Calculated properties

Ba2Ag17 (R-3m, rhombohedral) was studied in r2SCAN+rVV10, where its unit-cell volume (hexagonal axes, Z = 3) equals 1153 Å³. Ru6PtPd (Fm-3m) was studied in r²SCAN, where its unit-cell volume (32 atoms) equals 446.2 Å³. Within MACE-MPA-0+D3(BJ) (machine-learned potential), nitrogen (N) (Immm, orthorhombic) (remark: doubtful: it relaxed to a cell whose proportions differ from the given one's by over 8%) is found to have a unit-cell volume of 92.62 Å³, a number of atoms in the cell of 4 and a volume per atom of 23.15 Å³. In2(TeO3)3 (Pnma, orthorhombic) was studied in r²SCAN, where its unit-cell volume equals 819.3 Å³ and its number of formula units Z equals 4. Zr2CSn MAX phase was studied in revPBE, where its unit-cell volume equals 147.3 Å³ and its number of atoms in the cell equals 8. Ge3Sb2Se3Te3 (C2/m, monoclinic) was studied in PBEsol, where its unit-cell volume (Z = 2) equals 577.7 Å³. K2NaP (Cmcm, orthorhombic) was studied in PET-OMat-S+D3(BJ) (machine-learned potential), where its unit-cell volume equals 466.9 Å³ and its number of atoms in the cell equals 16. Within r²SCAN, TiVRu4Ni2 (Cmmm, orthorhombic) is found to have a unit-cell volume (Z = 2) of 205.5 Å³. 8H-zinc sulfide was studied in r2SCAN+D3(BJ), where its unit-cell volume equals 308.3 Å³ and its number of atoms in the cell equals 16. ScAg2Al (Fm-3m, cubic) was studied in LAK, where its unit-cell volume (Z = 4) equals 298.8 Å³. SrSc2Te4 (Pnma, orthorhombic) was studied in r2SCAN+rVV10, where its unit-cell volume equals 858.2 Å³ and its number of atoms in the cell equals 28. Within r²SCAN, BeGeN2 (I-42d, tetragonal) is found to have a unit-cell volume (16 atoms) of 147.0 Å³ and a volume per atom of 9.190 Å³. Within PET-OMat-S (machine-learned potential), MnFe2Pb3 (Cmmm, orthorhombic) is found to have a unit-cell volume (12 atoms) of 242.6 Å³. Within r²SCAN, LaPrAl (P6_3/mmc, hexagonal) is found to have a unit-cell volume of 181.9 Å³ and a number of formula units Z of 2. Within r2SCAN+rVV10, barium peroxide (BaO2) (Pnma, orthorhombic) is found to have a unit-cell volume (Z = 4) of 196.1 Å³. VPd3Se4 (P-43m) was studied in vdW-DF-cx, where its unit-cell volume (Z = 1) equals 190.0 Å³. Within PET-MAD-S 1.6 (machine-learned potential), CdZrN2 (P3m1, trigonal) is found to have a unit-cell volume (Z = 1) of 55.46 Å³ and a volume per atom of 13.86 Å³. Within r2SCAN+rVV10, Ti2VSn (P4/mmm) is found to have a unit-cell volume of 67.28 Å³ and a number of atoms in the cell of 4. ZrMo2SiC4 (P3m1) was studied in PBEsol, where its unit-cell volume (8 atoms) equals 101.2 Å³. Within r²SCAN, Cu2SiTe2Se (Cmc21) is found to have a unit-cell volume of 579.6 Å³ and a number of atoms in the cell of 24. RbAgSnBr4 (P21/m) was studied in r2SCAN+rVV10, where its unit-cell volume (14 atoms) equals 449.4 Å³. Within PBE, HfSeS (Pnma, orthorhombic) is found to have a unit-cell volume of 293.9 Å³ and a number of formula units Z of 4. Rb2LiGaF6 (Fm-3m, cubic) was studied in LDA, where its unit-cell volume equals 505.0 Å³ and its number of formula units Z equals 4. GaAlAs2 (R3m, rhombohedral) was studied in PBEsol, where its unit-cell volume (hexagonal axes) equals 547.4 Å³, its number of formula units Z equals 6 and its volume per atom equals 22.81 Å³.